Task: estimate the SevenNet-0 (machine-learned potential) result for Na6O2BrI (P4/mmm).
Answer: volume of the conventional unit cell 203.3 Å³, number of formula units Z 1 and volume per atom 20.33 Å³

Q: What does GGA-PBE give for Ba3MgBi2 (P4/mmm)?
A: The unit cell volume (12 atoms) is 480.8 Å³ and the volume per atom is 40.07 Å³.